Calculated properties

With GGA-PBEsol, we obtain for MgV2S4 in Imm2 (at 4 GPa) a Debye temperature from elastic constants of 433.2 K.

Calculations on Nb3CoSb in P21/m with r²SCAN yield a Debye temperature from elastic constants of 352.4 K.

Calculations on Rb2K2HgP2 in R-3m with GGA-PBEsol yield a Debye temperature from elastic constants of 158.3 K.

Calculations on NaGe2H3O5 in P1 with HSE yield a Debye temperature from elastic constants of 307.3 K.

Calculations on Cr6C5 in C2/m with GGA-PBEsol yield a Debye temperature from elastic constants of 750.0 K.

With HSE, we obtain for ZrNiSi3 in Cmmm a Debye temperature from elastic constants of 602.0 K.

With GGA-PBEsol, we obtain for Be2PAt in I-42d a Debye temperature from elastic constants of 312.0 K.

With r²SCAN, we obtain for MnTiF6 in P-1 a Debye temperature from elastic constants of 351.0 K.